Cu2 Ga1 In1 Te4 (I-4)
functional: HSE06 with spin–orbit coupling
intrinsic carrier concentration n_i at T = 600 K: 6.3e+14 per cm³
intrinsic carrier concentration n_i at T = 900 K: 4.5e+16 per cm³

Bi1 O6 Sc1 Sr2 (R-3)
functional: LC-ωPBE
cell volume per atom: 13.6 Å³ per atom